Calculated properties

[r2SCAN] SnO2 (space group No. 180): volume of the unit cell (9 atoms) = 205.6 Å³
[r2SCAN] Li4Ti3S8 (space group No. 166): unit cell volume (hexagonal axes) = 770.4 Å³, number of atoms in the cell = 45
[r2SCAN] LaMn6Sn6 (space group No. 191): unit-cell volume = 267.3 Å³, number of formula units Z = 1
[PET-OMat-S (machine-learned potential)] Nb2AuC (space group No. 160): unit cell volume (hexagonal axes, 12 atoms) = 183.2 Å³
[HSEsol] Li2MoO3(TeO3) (space group No. 14): cell volume = 472.4 Å³, number of formula units Z = 4, volume per atom = 11.81 Å³
[r2SCAN] Al3InGa2Sb6 (space group No. 1): cell volume (12 atoms) = 362.0 Å³
[r2SCAN] Ag2Fe4S7 (space group No. 5): unit cell volume = 549.6 Å³, number of atoms in the cell = 26
[LDA] GaAl4PAs4 (space group R3m): volume of the unit cell (hexagonal axes) = 663.1 Å³, number of atoms in the cell = 30, volume per atom = 22.10 Å³
[r2SCAN] Ti6NbIn5 (space group No. 65): cell volume (Z = 2) = 453.8 Å³, volume per atom = 18.91 Å³
[N12] Hf4Fe4Ir2Rh2AlIn3 (space group Fmm2): unit-cell volume = 974.1 Å³, number of formula units Z = 4
[PBE] GaBi (space group P4/nmm): cell volume V (4 atoms) = 110.2 Å³
[PBEsol] BaAuSn (space group No. 62): unit cell volume (Z = 4) = 330.2 Å³
[PBEsol] ErAu (space group No. 221): unit-cell volume = 43.22 Å³, number of formula units Z = 1
[r2SCAN] HoCuIn (space group No. 189): volume of the unit cell = 184.3 Å³, number of formula units Z = 3
[rMS-RPBEl] L10 AuCu (space group No. 123): conventional cell volume = 28.74 Å³, number of atoms in the cell = 2
[SevenNet-0 (machine-learned potential)] CoNi2Si6 (space group No. 139): conventional cell volume (Z = 2) = 237.4 Å³
[r2SCAN+rVV10] VBi3 (space group No. 62): volume of the unit cell = 469.9 Å³, number of atoms in the cell = 16, volume per atom = 29.37 Å³
[r2SCAN+rVV10] Ag2SiP2 (space group No. 122): unit cell volume (Z = 4) = 362.8 Å³
[PBEsol] TiAuZn2 (space group No. 225): unit cell volume (16 atoms) = 237.2 Å³
[r2SCAN] HfSn3O8 (space group Cmmm): conventional cell volume (Z = 2) = 293.8 Å³
[r2SCAN] Cr5Ga (space group Cmmm): cell volume V (Z = 2) = 160.0 Å³
[MACE-MPA-0 (machine-learned potential)] Pt2P3N (space group No. 4): conventional cell volume = 174.1 Å³, number of atoms in the cell = 12
[r2SCAN] hexagonal OsB: unit cell volume (Z = 1) = 20.62 Å³, volume per atom = 10.31 Å³
[PBEsol] CdZn3S3Te (space group No. 156): unit-cell volume = 179.5 Å³, number of formula units Z = 1
[PBE] HfC (space group P63mc): unit cell volume (8 atoms) = 119.8 Å³
[PET-MAD-S 1.6 (machine-learned potential)] NaAg2BiBr3Cl3 (space group No. 1): unit-cell volume = 282.5 Å³, number of formula units Z = 1, volume per atom = 28.25 Å³
[r2SCAN+rVV10] La6PdI10 (space group No. 2): cell volume = 706.9 Å³, number of atoms in the cell = 17
[r2SCANh] tetragonal Cd3P2: unit cell volume (Z = 8) = 949.2 Å³
[SevenNet-l3i5 (machine-learned potential)] Rb2PdF6 (space group No. 164): unit cell volume (Z = 1) = 157.1 Å³, volume per atom = 17.46 Å³
[r2SCAN] TaNiP (space group No. 62): unit cell volume (12 atoms) = 153.1 Å³
[PET-OMat-S (machine-learned potential)] ReWMoO9 (space group P2/m): unit cell volume = 183.7 Å³, number of atoms in the cell = 12
[r2SCAN] Ru5IrGa6 (space group No. 71): unit cell volume (Z = 2) = 324.5 Å³